Computed values

## YScO4 (space group Cm), at 9 GPa
HSE06+BSE results
binding energy of the lowest zero-momentum exciton: 1.025 eV
energy of the lowest optically active exciton: 4.580 eV
refractive index at 589 nm including excitonic effects: 2.126

## Mn3FeS4 (space group P-43m)
r2SCAN meta-GGA results
density: 3.28 g/cm³

## Ru2IrSc (space group P4/mmm, No. 123)
HSEsol results
computed band-gap energy: 0.00 eV

## SnZn2O4 (space group P4122, No. 91), Sb_Sn defect
DD-RSH-CAM results
(+1/0) charge transition level above the VBM: 4.78 eV
(+1/0) charge transition level below the CBM: 0.03 eV

## Ga2Ag13 (space group P-1, No. 2)
r2SCAN meta-GGA results
first-neighbor distance r(Ag–Ga): 2.81 angstrom
minimum Ag–Ag interatomic distance: 2.84 angstrom

## NiCo3 (space group P4/mmm, No. 123)
GGA-PBEsol results
formation energy per atom: 0.01 eV/atom

## ReCa4N4 (space group P-1, No. 2)
r2SCAN meta-GGA results
density: 4.85 g/cm³
ΔE vs. competing phases: 76 meV atom⁻¹
cohesive energy: 4.82 eV/atom

## cubic Fe (100)/perovskite CaSnO3 (010) interface
r2SCAN+rVV10 results
remark: this method failed a lab check: work of separation
work of separation (WoS): 2.07 J m⁻²

## TiAgPtAl (space group I-4m2)
rev-vdW-DF2 results
remark: doubtful: it includes the strain energy of another functional's geometry
formation energy per atom: -0.59 eV/atom

## SrCl2·2H2O (space group C2/c, No. 15)
r2SCAN+rVV10 results
vibrational free energy at 50 K: 160 meV atom⁻¹
vibrational free energy at 100 K: 158 meV atom⁻¹
vibrational free energy at 200 K: 147 meV atom⁻¹
vibrational free energy at 298 K: 130 meV atom⁻¹
vibrational free energy at 600 K: 46 meV atom⁻¹
vibrational free energy at 1000 K: -111 meV atom⁻¹

## BiGaLa2 (space group Cmcm, No. 63)
r2SCAN+rVV10 results
La 5d electron count per atom (filled states): 2.0
La 4f electron count per atom (filled states): 0.1
centre of gravity of the occupied La 4f states with respect to the Fermi energy: -1.23 eV
Ga 4s electron count per atom (filled states): 1.2
centre of gravity of the occupied Ga 4s states with respect to the Fermi energy: -5.61 eV
Ga 4p electron count per atom (filled states): 2.2

## Pd6Pr3Sb5 (space group Pmmn, No. 59)
r2SCAN meta-GGA results
D(EF) with spin-orbit interaction: 0.43 per eV per atom

## Bi5Cu6AuP12Se36 (space group C2, No. 5)
r2SCAN+D4 results
volume per atom: 24.9 Å3/atom

## Ca2Sb2S5 (space group P21/c), Te on Sb's site, site 4e at 0.38 0.66 0.95
r2SCAN+rVV10 with HSE06 band edges results
remark: further charges may be stable
zero-phonon transition energy for hole capture by the q = -1 defect: 1.12 eV
reorganisation energy λ for hole capture by a centre of charge -1: 0.64 eV
mean phonon energy of the q → q + 1 hole-capture transition with q = -1: 16 meV
lower-bound Huang-Rhys factor for capture of a hole by the defect with charge -1: 39.2
classical barrier for nonradiative hole capture in charge state -1: 0.09 eV
emission peak energy for radiative hole capture in charge state -1: 0.48 eV

## Zn2SiO4 (space group I-42m, No. 121), -0.5% [001] uniaxial strain
HSE06 hybrid DFT results
computed minimum direct energy gap: 5.152 eV
measured: unstrained Zn2SiO4 (willemite, R-3): band gap 5.4 eV

## Zr3ScO (space group Pm-3m, No. 221)
r2SCAN meta-GGA results
mean Bader charge on scandium atoms: 1.20 e
mean Bader charge on zirconium atoms: 0.12 e
mean Bader charge on oxygen atoms: -1.57 e

## X1-La2SiO5(010) slab, terminated by O over La, from the bulk band edges
HSE06 hybrid DFT results
surface EA: 0.64 eV

## Zn3Al5 (space group P4/mmm)
r2SCAN meta-GGA results
density of states at the Fermi energy: 0.33 per eV per atom

## Ir6NbTi5 (space group Immm, No. 71)
SevenNet-l3i5 (machine-learned potential) results
min. optical phonon freq. at Γ (imag. as negative): 48.12 1/cm

## ZnTbCsSe3 (space group Cmcm, No. 63), at 600 kelvin
r2SCAN+rVV10 results
median free path ℓ of the phonons that carry heat: 6.5 nm
median speed of heat-carrying phonons: 1.5 km s⁻¹
median phonon scattering time for heat-carrying modes: 4.6 ps

## CaFeV(P2O7)2 (space group P1)
r2SCAN+U results
conduction-band effective mass at 7° from the a axis: 34 m_e

## 2H-Ge, CB electrons
r2SCAN+SOC results
remark: The undoped crystal's own electrons and holes change the coefficient by 10 μV/K or more up to 10¹⁸ per cm³ at 300 K, up to 10¹⁹ at 600 K and up to 10¹⁹ at 900 K, and the second set's often at heavier doping and lower temperature too. Those values hang on the gap, and on giving electrons and holes the same relaxation time. r2SCAN can close a real gap. HSE06 gives these bands a gap of 0.29 eV
600 K Seebeck coefficient when doped to 1e+18 carriers per cubic centimeter: -121 uV/K
600 K Seebeck coefficient when doped to 1e+19 carriers per cubic centimeter: -171 uV/K
600 K Seebeck coefficient when doped to 1e+20 carriers per cubic centimeter: -160 uV/K
600 K Seebeck coefficient when doped to 1e+21 carriers per cubic centimeter: -77 uV/K

## Y3ONTe2 (space group Pnma, No. 62)
r2SCAN meta-GGA results
O-site Vzz: -0.64 ×10²¹ V/m²
asymmetry parameter of the electric field gradient at O: 0.98
size of the O NMR quadrupolar coupling CQ: 0.393 MHz
highest NQR transition frequency for O: 0.104 MHz
N-site Vzz: -1.44 ×10²¹ V/m²
asymmetry parameter of the electric field gradient at N: 0.22

## GaRh2Sr (space group R-3m, No. 166)
r2SCAN meta-GGA results
R at λ = 450 nm: 53 %
R at λ = 550 nm: 60 %
R at λ = 633 nm: 62 %
R at λ = 650 nm: 61 %